## MgZr2Sn (P4/mmm)
WC results
cell volume (4 atoms): 85.28 Å³
volume per atom: 21.32 Å³

## InGa₂N₃ (#156)
GFN1-xTB (tight binding) results
cell volume: 170.5 Å³
number of atoms in the cell: 12
volume per atom: 14.21 Å³

## CaCl₂ (#225)
revPBE+D3 results
cell volume (Z = 4): 308.2 Å³

## LiMg₂Au (#216)
DFT-r2SCAN results
cell volume (Z = 4): 278.9 Å³
volume per atom: 17.43 Å³

## Ta₂CoB₂ (#71)
DFT-r2SCAN results
cell volume (10 atoms): 109.1 Å³
volume per atom: 10.91 Å³

## KLiTa2O6 (R3)
DFT-PBE results
cell volume (hexagonal axes): 379.5 Å³
number of formula units Z: 3

## Zr₃NbFe₂ (#123)
DFT (LDA) results
cell volume: 98.28 Å³
number of formula units Z: 1

## NiSi (P4/mmm)
DFT-PBE results
cell volume: 22.79 Å³
number of atoms in the cell: 2
volume per atom: 11.39 Å³

## ZrSnPtS6 (Cm)
rVV10 results
cell volume (18 atoms): 394.4 Å³

## SrTa₂V₂O₁₁ (#8)
DFT-r2SCAN results
cell volume (Z = 2): 474.9 Å³
volume per atom: 14.84 Å³

## cubic KMnCl₃
DFT-r2SCAN results
cell volume: 124.8 Å³
number of formula units Z: 1

## BaBiO₂I (#63)
DFT-r2SCAN results
cell volume (20 atoms): 511.4 Å³

## strontiofluorite (SrF₂)
DFT-r2SCAN results
cell volume: 194.1 Å³
number of atoms in the cell: 12

## cubic TiO₂ (#225)
optB88-vdW results
cell volume (Z = 4): 112.4 Å³
volume per atom: 9.367 Å³

## RbSnInBr6 (P312)
HISS results
cell volume: 355.7 Å³
number of atoms in the cell: 9
volume per atom: 39.52 Å³

## RbPd2F5 (Imma)
DFT-r2SCAN results
cell volume: 519.4 Å³
number of formula units Z: 4
volume per atom: 16.23 Å³

## GeO₂ (#20)
DFT-PBEsol results
cell volume (24 atoms): 392.3 Å³
volume per atom: 16.35 Å³

## hexagonal CdSe
DFT-r2SCAN results
cell volume (4 atoms): 115.7 Å³
volume per atom: 28.93 Å³

## InBAs2 (R3m)
PET-OMat-S (machine-learned potential) results
cell volume (hexagonal axes): 254.6 Å³
number of formula units Z: 3

## WMn₅B₄ (#92)
DFT-r2SCAN results
cell volume: 378.4 Å³
number of atoms in the cell: 40
volume per atom: 9.460 Å³

## HfTiCSi (#26)
DFT-PBE results
cell volume (Z = 2): 106.5 Å³
volume per atom: 13.31 Å³

## Cu3O4 (P4/mnc)
r2SCAN+U results
cell volume: 158.6 Å³
number of atoms in the cell: 14

## K₆OTe₂ (#225)
DFT-r2SCAN results
cell volume: 1218 Å³
number of atoms in the cell: 36
volume per atom: 33.84 Å³

## IrNi₃Cu₃Al (#160)
DFT-PBEsol results
cell volume (hexagonal axes): 277.8 Å³
number of formula units Z: 3
volume per atom: 11.58 Å³

## VW3CN3 (P3m1)
PET-MAD-S 1.6 (machine-learned potential) results
cell volume: 79.14 Å³
number of atoms in the cell: 8

## CsMnCl₃ (#166)
DFT-PBE results
cell volume (hexagonal axes): 1300 Å³
number of atoms in the cell: 45

## Ba₂SrO₃ (#71)
DFT-r2SCAN results
cell volume: 238.7 Å³
number of formula units Z: 2

## Mo2P (P-62m)
DFT-r2SCAN results
cell volume (Z = 3): 127.9 Å³
volume per atom: 14.21 Å³

## CsCuC₂ (#131)
PET-OMAD-S (machine-learned potential) results
cell volume (8 atoms): 217.5 Å³
volume per atom: 27.19 Å³

## Rb₂CuVS₄ (#70)
HSEsol results
cell volume: 1662 Å³
number of atoms in the cell: 64
volume per atom: 25.97 Å³

## AuCl₃ (#14)
r2SCAN+D3(BJ) results
cell volume: 414.2 Å³
number of atoms in the cell: 16

## Li₂SrSiO₄ (#152)
r2SCAN+rVV10 results
cell volume: 267.8 Å³
number of formula units Z: 3
volume per atom: 11.16 Å³